Computed values

Ca$_5$Te$_4$Se [C2/m]
functional: PBEsol
remark: doubtful
electron effective mass: 0.34 mₑ

LaTaN2O [Pbcm]
functional: PBEsol
electron effective mass: 0.77 mₑ

NbSeSCl2 [P-1]
functional: r2SCAN+rVV10
electron effective mass: 1.60 mₑ

CaAl$_6$(SO$_4$)$_4$(OH)$_{12}$ [R-3m]
functional: r2SCAN+rVV10
electron effective mass: 0.52 mₑ